DFT results

[derived from displacements and Berry phases for the dielectric response (r²SCAN+U)] MgMnTi2O6 (R3): frequency of the softest polar mode = 183 1/cm